Calculated properties

A N_{O} center in Lu3As5O12 (P1) was studied in r2SCAN, against HSE06's band edges, where its defect's acceptor level, above the valence-band top equals 1.73 eV and its depth of N's deepest level equals 1.73 eV.
Within r2SCAN+U, W2FeNaO8 (P2/c) is found to have an energy above hull of 0.0 meV/atom and a density of 6.76 g/cm³.
Within r2SCAN+DMFT at 600 K with a fixed double counting, MoTiAs2 (Pmc21) is found to have a magnetic ions' share of the states at the poorer edge of the gap by DMFT, taken as 0 if there is no gap or a wide band sets it of 0.00 %.
Within PET-OMat-S (machine-learned potential), RhBa2 (Fm-3m) (at the lattice parameters of Sr2Rh) is found to have a lowest optical phonon at the zone centre (negative if imaginary) of 91.97 cm⁻¹.